Task: estimate the DFT-LDA result for trigonal Tl2Ga2Se3Te (P3m1).
Answer: conventional cell volume 449.6 Å³, number of formula units Z 2 and volume per atom 28.10 Å³

Q: What does r²SCAN give for orthorhombic intermetallic Sr3PtAu (Cmmm)?
A: The unit cell volume is 680.8 Å³, the number of atoms in the cell is 20 and the volume per atom is 34.04 Å³.

Q: What does r2SCAN+D3(BJ) give for trigonal Ca6SO2F6 (P-31m)?
A: The unit cell volume is 220.1 Å³ and the number of atoms in the cell is 15.

Task: estimate the GGA-PBEsol result for rhombohedral calcium mercury oxide (CaHgO2) (R-3m).
Answer: conventional cell volume (hexagonal axes) 205.9 Å³ and number of atoms in the cell 12

Task: estimate the HISS result for tetragonal intermetallic MgYScNi2 (I-4m2).
Answer: cell volume V 189.8 Å³, number of formula units Z 2 and volume per atom 18.98 Å³

Q: What does MACE-MPA-0 (machine-learned potential) give for corundum-type Mg4Ta2O9 (P-3c1)?
A: The unit cell volume is 335.5 Å³ and the number of formula units Z is 2.

Task: estimate the r²SCAN result for Ge5S4Se (I4/mmm).
Answer: conventional cell volume (20 atoms) 407.2 Å³

Q: What does DFT-LDA give for stannite Cu2HgSiTe4?
A: The unit cell volume (Z = 2) is 432.5 Å³.

Task: estimate the r²SCAN result for Zr4CoAg (P4/mmm).
Answer: conventional cell volume (6 atoms) 119.9 Å³ and volume per atom 19.98 Å³

Task: estimate the r²SCAN result for Cd3P2 (R-3).
Answer: unit-cell volume (hexagonal axes) 1433 Å³, number of formula units Z 12 and volume per atom 23.88 Å³

Task: estimate the r²SCAN result for tetragonal lithium palladium hydride (Li2PdH2) (I4/mmm).
Answer: cell volume 98.10 Å³ and number of formula units Z 2

Task: estimate the PET-OMat-S (machine-learned potential) result for frankdicksonite (BaF2).
Answer: unit cell volume (Z = 4) 247.9 Å³ and volume per atom 20.66 Å³

Task: estimate the r²SCAN result for Ba3S2Se (P-3m1).
Answer: unit-cell volume (6 atoms) 205.8 Å³

Q: What does vdW-DF-cx give for WMoRh2 (I4/mmm)?
A: The unit cell volume is 115.9 Å³, the number of formula units Z is 2 and the volume per atom is 14.49 Å³.

Task: estimate the r²SCAN result for trigonal Cd4Zn4S7Se (P3m1).
Answer: unit cell volume 364.0 Å³ and number of formula units Z 1

Q: What does r2SCAN+U give for K2NiO3 (Pnma)?
A: The cell volume is 337.2 Å³, the number of formula units Z is 4 and the volume per atom is 14.05 Å³.

Q: What does r²SCAN give for monoclinic Ag5Se2Cl (C2/m)?
A: The volume of the unit cell is 344.5 Å³ and the number of formula units Z is 2.

Q: What does r2SCAN+rVV10 give for Cs2CeAt6 (I4/m)?
A: The volume of the unit cell (18 atoms) is 884.5 Å³.

Task: estimate the GGA-PBEsol result for orthorhombic Ca2PN3 (Cmce).
Answer: cell volume V (Z = 8) 595.2 Å³

Task: estimate the vdW-DF3-opt2 result for Mo4AlGeC2 (P-6m2).
Answer: unit-cell volume (8 atoms) 105.8 Å³ and volume per atom 13.23 Å³

Task: estimate the r²SCAN result for orthorhombic cesium ruthenium oxide (Cs2RuO4) (Pnma).
Answer: unit cell volume (28 atoms) 633.9 Å³

Q: What does CHGNet 0.3.0 (machine-learned potential) give for CaCu5-type LaCo5?
A: The unit-cell volume is 87.02 Å³ and the number of formula units Z is 1.

Task: estimate the r²SCAN result for rutile HfO2 (P42/mnm).
Answer: unit cell volume 75.36 Å³ and number of atoms in the cell 6

Task: estimate the r²SCAN result for cubic intermetallic TiW (Fd-3m).
Answer: unit cell volume 257.9 Å³ and number of atoms in the cell 16